Simulation summary

monoclinic Cs2RbTl3I6 (C2/m, monoclinic)
functional: r²SCAN+rVV10
unit-cell volume: 1145 Å³
number of atoms in the cell: 24

hexagonal CuIn (P6_3/mmc, hexagonal)
functional: r²SCAN+D3(BJ)
unit cell volume: 72.84 Å³
number of atoms in the cell: 4

CuAu-ordered copper indium sulfide
functional: DFT-LDA
cell volume V (Z = 1): 80.51 Å³

rhombohedral GaAl4P5 (R3m, rhombohedral)
functional: PET-OMAD-S (machine-learned potential)
volume of the conventional unit cell (hexagonal axes): 611.9 Å³
number of atoms in the cell: 30
volume per atom: 20.40 Å³

orthorhombic Sr4Al5Zn (Amm2, orthorhombic)
functional: SevenNet-0 (machine-learned potential)
remark: doubtful: it relaxed to a cell whose proportions differ from the given one's by over 8%
volume of the unit cell (20 atoms): 608.5 Å³

tetragonal InLiO (P4/mmm, tetragonal)
functional: GGA-PBEsol
volume of the unit cell (3 atoms): 39.66 Å³

monoclinic CuCdO2 (C2/m, monoclinic)
functional: r²SCAN+U
cell volume V: 95.20 Å³
number of formula units Z: 2

orthorhombic Hf2SnO6 (Immm, orthorhombic)
functional: GGA-PBEsol
unit cell volume (18 atoms): 194.3 Å³
volume per atom: 10.80 Å³

Ba2Cu2CoO2S2 (I4/mmm)
functional: PET-OMat-S (machine-learned potential)
remark: doubtful: it relaxed to a cell whose proportions differ from the given one's by over 8%
cell volume V (Z = 2): 319.2 Å³
volume per atom: 17.73 Å³

tetragonal NaLaHf2O6 (I-42m, tetragonal)
functional: MACE-MPA-0 (machine-learned potential)
conventional cell volume (20 atoms): 269.6 Å³

HfWO5 (Pm)
functional: PET-MAD-S 1.6 (machine-learned potential)
unit cell volume: 94.58 Å³
number of formula units Z: 1

trigonal LiAgPbF6 (P312, trigonal)
functional: GGA-PBEsol
unit cell volume (Z = 1): 128.5 Å³

orthorhombic TiMo5 (Cmmm, orthorhombic)
functional: HSE
cell volume: 184.8 Å³
number of formula units Z: 2
volume per atom: 15.40 Å³

TiMoAs2 (Pmc21)
functional: GGA-PBEsol
unit cell volume (8 atoms): 129.7 Å³
volume per atom: 16.21 Å³

CuInTe2 (I-42d)
functional: DFT-LDA
cell volume (Z = 4): 454.5 Å³

trigonal HfWN (P3m1, trigonal)
functional: PET-OMat-S (machine-learned potential)
unit cell volume (Z = 1): 41.23 Å³